[rVV10] HfMoN2F2 (P-4m2): cell volume = 68.03 Å³, number of formula units Z = 1
[GGA-PBEsol] CdIn2S4 (cadmium indium sulfide) (Ama2): cell volume (Z = 4) = 704.3 Å³, volume per atom = 25.15 Å³
[GGA-PBEsol] InB3PSb3 (Pmm2): cell volume (Z = 1) = 161.0 Å³
[GGA-PBE] Cs2TlPb3I9 (P-3m1): cell volume (Z = 1) = 777.0 Å³, volume per atom = 51.80 Å³
[GGA-PBE] NaCsNbSe2 (P3m1): cell volume = 149.3 Å³, number of atoms in the cell = 5, volume per atom = 29.86 Å³
[LAK] LaScAsTe (R3m): cell volume (hexagonal axes) = 340.4 Å³, number of formula units Z = 3
[SCAN] α-quartz silica (P3221): cell volume = 113.2 Å³, number of formula units Z = 3
[revPBE] L12 trinickel silicide: cell volume = 43.84 Å³, number of formula units Z = 1
[r²SCAN] Sc4ZrCo (C2/m): cell volume = 257.2 Å³, number of atoms in the cell = 12, volume per atom = 21.43 Å³
[GGA-PBE] awaruite (FeNi3): cell volume (4 atoms) = 44.41 Å³
[r2SCAN+rVV10] Ga5B3N7As (P3m1): cell volume (16 atoms) = 169.0 Å³, volume per atom = 10.56 Å³
[GFN1-xTB (tight binding)] W3ReS8 (P-6m2) (remark: doubtful: it relaxed to a cell whose proportions differ from the given one's by over 8%): cell volume (12 atoms) = 206.4 Å³
[r²SCAN] MgGa2TiO6 (P-3m1): cell volume (10 atoms) = 126.7 Å³, volume per atom = 12.67 Å³
[mBEEF] AgSbS3 (Cmcm): cell volume = 459.2 Å³, number of atoms in the cell = 20
[r²SCAN] IrSbTe (P213): cell volume = 268.1 Å³, number of formula units Z = 4
[r²SCAN] La2ZnFeO6 (C2/m): cell volume = 240.8 Å³, number of atoms in the cell = 20, volume per atom = 12.04 Å³
[GGA-PBEsol] PtAgIn6 (P-6m2): cell volume = 181.5 Å³, number of atoms in the cell = 8
[PET-OMat-S (machine-learned potential)] NiRuGe2 (P21/m): cell volume (8 atoms) = 112.4 Å³
[PET-MAD-S 1.6+D3(BJ) (machine-learned potential)] Al2SeS (P-6m2): cell volume = 187.3 Å³, number of formula units Z = 2
[GGA-PBEsol] RhCo6Pt (P4/mmm): cell volume = 91.97 Å³, number of atoms in the cell = 8
[DFT-LDA] HfTiSi2 (Pmmm): cell volume = 60.91 Å³, number of formula units Z = 1, volume per atom = 15.23 Å³
[PBE+D3(BJ)] zincblende boron phosphide (F-43m): cell volume (Z = 4) = 91.77 Å³
[r2SCAN+D3(BJ)+SOC] TaNbGe (Fmmm): cell volume (Z = 8) = 399.5 Å³
[r²SCAN] LaLu2Ag (P4mm): cell volume (4 atoms) = 113.3 Å³
[GGA-PBEsol] CaMnO3 (Pm-3m): cell volume (Z = 1) = 50.91 Å³
[PET-MAD-S 1.6 (machine-learned potential)] RhSn2 (Cmce): cell volume = 490.0 Å³, number of atoms in the cell = 24
[GGA-PBEsol] Al2Se2Te (I41md): cell volume (20 atoms) = 558.8 Å³, volume per atom = 27.94 Å³
[WC] ScZrGe2As2 (P4mm): cell volume = 111.8 Å³, number of formula units Z = 1
[DFT-LDA] Nb2AlMo (P4/mmm): cell volume (4 atoms) = 64.36 Å³
[GGA-PBE] UOsSn (F-43m): cell volume = 282.0 Å³, number of atoms in the cell = 12
[r²SCAN] HgMnF4 (I41md): cell volume = 351.8 Å³, number of formula units Z = 4, volume per atom = 14.66 Å³
[r²SCAN] ordered In0.5Al0.5As (Pna21): cell volume (16 atoms) = 407.2 Å³, volume per atom = 25.45 Å³